Task: estimate the r2SCAN result for PtScGe (100) (Pnma, #62).
Answer: electron work function 2.9 eV

Task: estimate the r2SCAN result for La6TeO12 (R-3, #148).
Answer: frequency of the highest phonon mode 658 1/cm, first moment of the normalized phonon density of states 292 1/cm, Debye temperature from the first moment of the phonon density of states 561 K, largest gap in the phonon spectrum 26 1/cm, E_ZPE 54.4 meV/atom and specific heat at constant volume at 298 K 0.340 J/g·K

Q: What does r2SCAN give for Co2Ge (P4/nmm)?
A: The unscreened free-carrier plasma energy ħω_p is 4.49 eV, the minimum Drude plasma frequency over polarization directions is 3.82 eV, the lowest plasmon excitation energy is 18.49 eV, the −ε1/ε2 at 633 nm is 0.33, the solar absorptance of an opaque sample is 38 % and the visible light transmission (VLT) through a 10 nm film is 25 %.

Q: What does HSE06 give for HfCrCuS4 (Imma, #74)?
A: The ε∞ is 8.51, the RI is 2.92, the linear birefringence is 0.086, the sub-bandgap reflectance is 0.239 and the high-frequency polarizability α∞ is 22.3 Å³ per formula unit.

Q: What does r²SCAN+rVV10 shifted to the HSE06 gap give for Rb2CeCl8 (C2/m)?
A: The long-wavelength refractive index is 1.76, the ε∞ is 3.10, the refractive index n (λ = 589 nm) is 1.82, the static electronic birefringence is 0.262, the refractive-index anisotropy at 589 nm is 0.303 and the Vd is 13.

Task: estimate the r2SCAN result for V4GaTe4Se4 (F-43m, #216).
Answer: magnitude of the spin contribution to the vanadium magnetic moment in the presence of SOC 1.33 μB and net spin moment with SOC 5.03 μB per formula unit

Q: What does r²SCAN+rVV10 give for CdCa2BaCl8 (P2/m, #10)?
A: The electron density-of-states effective mass is 0.65 m₀, the CB effective density of states at 300 K is 1.3e+19 cm^-3, the energy separation to the next conduction band is 1.30 eV, the hole effective mass mp* is 6.9 m₀, the effective hole mass for density of states calculations is 10 m₀ and the Nv at 300 K is 8.4e+20 cm^-3.

Task: estimate the Stillinger-Weber (force field) result for HgCd5Se4Te2 (P3m1, #156).
Answer: minimum optical phonon frequency ω_min at the Γ point (imaginary modes negative) 26.93 1/cm